With r2SCAN with HSE06 band edges, we obtain for crystalline Ta3Zr on a HfO2 substrate, with 7 interfacial O atoms per nm² (remark: a learned potential made the glass; doubtful) a barrier height ΦBp of 4.301 eV. Calculations on HfRu on amorphous Al2O3 with r2SCAN with HSE06 band edges (remark: a learned potential made the glass; doubtful) yield a barrier height ΦBp of 4.73 eV. Calculations on crystalline NbPt on amorphous HfO2 with 7 O/nm² between them with r2SCAN with HSE06 band edges (remark: a learned potential made the glass; doubtful) yield a barrier height ΦBp of 3.199 eV. Calculations on La3Hf on a HfO2 substrate with r2SCAN with HSE06 band edges (remark: a learned potential made the glass; doubtful) yield a barrier height ΦBp of 4.543 eV. Calculations on amorphous Ta0.6Nb0.4O1.52N0.65 on GaN with r2SCAN with hybrid band edges (remark: a learned potential made the glass) yield a ΔEv (barrier for holes) of 0.085 eV. With r2SCAN with HSE06 band edges, we obtain for Cu/CdZnTe2(001) (remark: this method failed a lab check: a barrier's change between two contacts on one III–V crystal; this method failed a lab check: a barrier's change between two nitrides or other such compounds on Si or Ge) a barrier height ΦBp of 0.85 eV. Calculations on Hf3Zn on a HfO2 substrate with r2SCAN with HSE06 band edges (remark: a learned potential made the glass; doubtful) yield a barrier height ΦBp of 4.32 eV. With r2SCAN with hybrid band edges, we obtain for Zr0.6Nb0.4O2.2/4H-SiC (remark: a learned potential made the glass) a ΔEv (barrier for holes) of 2.18 eV. Calculations on crystalline IrNi on a HfO2 substrate, with 2 interfacial O atoms per nm² with r2SCAN with HSE06 band edges (remark: a learned potential made the glass; doubtful) yield a barrier height ΦBp of 2.84 eV. Calculations on Hf0.5Y0.5O1.07N0.46/GaN with r2SCAN with hybrid band edges (remark: a learned potential made the glass) yield a ΔEv (barrier for holes) of -0.277 eV. Calculations on crystalline MoTiC2 on a HfSiO4 substrate with r2SCAN with HSE06 band edges (remark: a learned potential made the glass; doubtful) yield a barrier height ΦBp of 4.205 eV. With r2SCAN with HSE06 band edges, we obtain for W3Ta on an Al2O3 substrate (remark: a learned potential made the glass; doubtful) a barrier height ΦBp of 4.341 eV. With r2SCAN with HSE06 band edges, we obtain for crystalline V3HfC4 on a HfSiO4 substrate, with 2 interfacial O atoms per nm² (remark: a learned potential made the glass; doubtful) a barrier height ΦBp of 3.549 eV. With r2SCAN with HSE06 band edges, we obtain for largely disordered Y3Mg on a ZrO2 substrate (remark: a learned potential made the glass; doubtful) a barrier height ΦBp of 4.398 eV.